Calculated properties

Cs3P11 (space group R32, No. 155) by r2SCAN → cell volume V (hexagonal axes) 1441 Å³, number of atoms in the cell 42
Gd2S3-type yttrium sesquioxide by SevenNet-0 (machine-learned potential) → cell volume V (20 atoms) 262.6 Å³, volume per atom 13.13 Å³